First-principles data

CaMoO4 (1 1 0) surface [C2/m], O termination above O and Ca, from the bulk band edges; r2SCAN; surface ionization potential (IP): 7.06 eV
BaZr(BO3)2 (0001) surface [R-3c], half a layer of Ba termination above BO3, from the bulk band edges; HSE06; surface ionization potential (IP): 5.20 eV